DFT results

Cs2ZnZrS4 in Fddd by r²SCAN + spin-orbit coupling -> valence spin splitting 0.00 meV, valence spin splitting coefficient α 0.00 eV Å, conduction spin splitting 0.00 meV, conduction spin splitting coefficient α 0.00 eV Å
CrMn₅Co₂ in No. 139 by DFT-r2SCAN -> nearest neighbours (Cr–Mn) 2.56 Å, nearest neighbours (Mn–Co) 2.56 Å, nearest neighbours (Mn–Mn) 2.56 Å